DFT results

Q: What does r2SCAN+rVV10 give for C15H15F2N3O4S (P-1)?
A: The conduction-band effective mass is 11.00 m_e.

Q: What does r2SCAN give for Mg2HgZn3Te6 (P3m1)?
A: The conduction-band effective mass is 0.10 m_e.

Task: estimate the r2SCAN result for PaMnH6 (R-3m).
Answer: conduction-band effective mass 4.20 m_e

Task: estimate the r2SCAN+rVV10 result for Cs2(SeH)I (P21/m).
Answer: conduction-band effective mass 0.45 m_e